r2SCAN+rVV10 run on GeSCl₂ in Pnna finished: cell volume V = 429.0 Å³, number of atoms in the cell = 16
MACE-MPA-0 (machine-learned potential) run on GaZn₂Ge in Pmma (remark: doubtful: it relaxed to a cell whose proportions differ from the given one's by over 8%) finished: cell volume V = 141.2 Å³, number of formula units Z = 2
r2SCAN run on NiGdSb₂ in P4/nmm finished: conventional cell volume = 180.7 Å³, number of formula units Z = 2
PET-MAD-S 1.6 (machine-learned potential) run on Sn3Ge3Si2 in P3m1 finished: unit-cell volume = 213.2 Å³, number of atoms in the cell = 8
r2SCAN run on Zr5Se8 in C2/m finished: unit-cell volume (Z = 2) = 633.4 Å³, volume per atom = 24.36 Å³
r2SCAN run on Mn₃Ta₅ in P4/mmm finished: volume of the unit cell = 121.2 Å³, number of atoms in the cell = 8
MACE-MPA-0 (machine-learned potential) run on NiAs-type CoS in P63/mmc finished: unit cell volume (4 atoms) = 49.33 Å³
MACE-MPA-0 (machine-learned potential) run on PbCo₂La₂Ge₃Si₂ in C2 finished: conventional cell volume (Z = 2) = 389.8 Å³